Computed values

r²SCAN+rVV10 predicts that CuCl(110) on top of FeSi(110) has an ideal work of separation of 1.56 J m⁻² and a shortest interatomic distance across the interface of 2.27 Å.

r²SCAN+rVV10 predicts that monoclinic C3H6CrN2O6 in P21/m ((001)-plane biaxial strain: -2.25%, cell clamped out of plane) (remark: doubtful) has a direction-averaged hole mass m_h (harmonic mean) of 4.565 m_e.

DFT (r2SCAN) predicts that Sc2Rh in I4/mcm has a bulk modulus (K) of 96.6 GPa.

hybrid DFT (HSE06) gives the point defect O(N) in monoclinic N3NbSr2 in C2/c (frac. coords [0.17, 0.34, 0.37], Wyckoff symbol 8f) a donor level (+1/0) above E_v of 2.67 eV, a donor ionization energy (+1/0) of 0.69 eV, an acceptor ionization energy (0/-1) of 3.03 eV and an acceptor level (0/-1) below E_c of 0.33 eV.

DFT (r2SCAN) predicts that the point defect N(O) in α-alumina in R-3c has a triple donor level (+3/+2) above E_v of -0.07 eV, a double donor level (+2/+1) above E_v of 0.10 eV, a donor level (+1/0) above E_v of 0.53 eV and an acceptor ionization energy (0/-1) of 2.23 eV.

r²SCAN shifted to the HSE06 gap+SOC predicts that rhombohedral AgF6Fr in R-3m has a long-wavelength refractive index of 1.84, an electronic dielectric constant of 3.39, a refractive index at a wavelength of 589 nm of 1.94, a long-wavelength Δn of 0.083, a birefringence at a wavelength of 589 nm of 0.121 and an Abbe no. of 10.

r²SCAN+U shifted to the HSE06 gap gives triclinic CrLa2MgO6 in P-1 a calculated absorption onset relative to the band gap of 0.72 eV, a direct optical absorption onset E_onset at 10 μm⁻¹ of 3.49 eV, a linear absorption coefficient (direct transitions, 589 nm) of 0.00 per μm and a theoretical maximum power conversion efficiency of a 0.5 μm thick solar cell from direct absorption of 6.7 %.

r²SCAN shifted to the HSE06 gap gives orthorhombic GeRb2Zn in Cmcm a long-wavelength refractive index of 2.99, an electronic dielectric constant of 8.95, a refractive index at a wavelength of 589 nm of 4.55, a long-wavelength Δn of 0.562, a birefringence at a wavelength of 589 nm of 1.709 and a direct optical absorption onset E_onset at 1 μm⁻¹ of 0.99 eV.

DFT (r2SCAN) predicts that orthorhombic sodium trithiophosphate in Cmc21 has an average phonon frequency of the Na atoms of 156 cm^-1, an average phonon frequency of the P atoms of 468 cm^-1, an average phonon frequency of the O atoms of 488 cm^-1 and an average phonon frequency of the S atoms of 225 cm^-1.

hybrid DFT (HSE06) predicts that monoclinic Cl4NpS4 in C2/m has a calculated band-gap energy of 0.82 eV.

r²SCAN+rVV10 gives Fm-3m PbSe(100) on Fm-3m BaS(100) an ideal work of separation of 0.779 J m⁻², a shortest interatomic distance across the interface of 3.11 Å and an interfacial dipole energy of 1.31 eV.

DFT (r2SCAN) gives trigonal S3ScSr2 in P-3m1 a strontium electric field gradient (V_zz) of -2.13 ×10²¹ V/m², an EFG asymmetry parameter η at the Sr site of 0.00, a magnitude of e²qQ/h at the Sr site of 15.7 MHz, a max. NQR freq. (Sr) of 2.62 MHz, a scandium electric field gradient (V_zz) of 0.27 ×10²¹ V/m² and an EFG asymmetry parameter η at the Sc site of 0.00.

r²SCAN+rVV10 predicts that a-La-Si-Al-Zr-O (cation ratio La:Si:Al:Zr = 61:22:11:6) (remark: a learned potential made the glass) has an average BEC of Al of 2.71 e, an average BEC of La of 4.04 e, an average BEC of O of -2.29 e, an average BEC of Si of 3.17 e and an average BEC of Zr of 4.70 e.

DFT (r2SCAN) predicts that the (010) facet of orthorhombic MoNbNi6 in Pmm2 (without spin polarization) has a specific surface energy of 2.81 J m⁻².

r²SCAN+U gives tetragonal MnO6Sr2Ti in P4/mmm a maximum phonon frequency of 837 cm^-1, a mean phonon frequency of 331 cm^-1, an equivalent Debye temperature for the first phonon frequency moment of 635 K, a widest gap in the phonon density of states of 153 cm^-1, a zero-point vibrational energy (ZPVE) of 61.6 meV/atom and a specific isochoric heat capacity c_v at T = 298 K of 0.529 J/g·K.

r²SCAN+SOC predicts that holes in the valence band of hexagonal AuSnTb in P63mc (remark: The undoped crystal's own electrons and holes change the coefficient by 10 μV/K or more up to 10²⁰ per cm³ at 300 K, up to 10²⁰ at 600 K and up to 10²⁰ at 900 K, and the second set's often at heavier doping and lower temperature too. Those values, of which some even have their sign reversed, hang on the overlap, and on giving electrons and holes the same relaxation time. r2SCAN can close a real gap. In the DFT code and without spin-orbit coupling, HSE06 gives these bands no gap) has a 300 K Seebeck coefficient when doped to 1e+18 carriers per cubic centimeter of -17 μV/K, a 300 K Seebeck coefficient when doped to 1e+19 carriers per cubic centimeter of -16 μV/K, a 300 K Seebeck coefficient when doped to 1e+20 carriers per cubic centimeter of -12 μV/K and a 300 K Seebeck coefficient when doped to 1e+21 carriers per cubic centimeter of 2 μV/K.

DFT (r2SCAN) predicts that orthorhombic Au2CuPd6Zn3 in Cmmm (under 10 GPa) has a maximum first-shell Pd–neighbour separation r_max of 3.103 Å and a dilatation ΔV/V of -5.186 %.

r²SCAN+SOC gives the (110) facet of tetragonal AuCa2Sr in P4mm (slab thickness = 5.3 Å) a density of states within about 0.2 eV of the Fermi energy of 0.873 states/eV per atom.

DFT (r2SCAN) predicts that monoclinic barium gallate in C2 has a rigidity modulus of 10.0 GPa, a Young's modulus E of 28.4 GPa, a Poisson's ratio of 0.42, a calculated density of 4.65 g/cc, a bulk modulus (K) of 46.3 GPa and an elastic anisotropy (universal index) of 27.

DFT (r2SCAN) gives the neutral point defect V(Zn) in cubic NZn3Zr3 in Fd-3m (32e site (0.21, 0.21, 0.21), under Zn-rich conditions) a formation energy without structural relaxation of 2.28 eV.

DFT (r2SCAN) predicts that the (103) surface of Zr3AuIn2 in P4/mmm (ending in Zr3AuIn2 over Zr3AuIn2) has an azimuthally averaged tensile surface stress of 1.8 N/m.

DFT (PBEsol) predicts that BaSeCl in C2/m (on the lattice of BaSCl) has a calculated band-gap energy of 1.72 eV.

SevenNet-l3i5 (machine-learned potential) gives trigonal AgAu2SrZn2 in P-3m1 (remark: without LO-TO splitting) a highest phonon wavenumber at q = 0 (without LO–TO splitting) of 135 cm^-1.

r²SCAN+rVV10 gives NiAs-type scandium monotelluride an intraband plasma frequency of 3.21 eV, a Fermi velocity v_F (rms) of 3.83 ×10⁵ m/s, a ρ·λ of 19.1 ×10⁻¹⁶ Ω m², a ħω_p,min of 2.76 eV, a largest principal value of ω_p of 3.96 eV and an electrical resistivity times electron mean free path (ρ·λ) for transport along the best axis of 12.4 ×10⁻¹⁶ Ω m².